DFT results

Q: What does r²SCAN give for TiYSbO6 (P-31c)?
A: The volume of the conventional unit cell (18 atoms) is 225.0 Å³.

Q: What does SevenNet-l3i5 (machine-learned potential) give for NbTaK6O16 (C2)?
A: The volume of the conventional unit cell is 771.9 Å³ and the number of formula units Z is 2.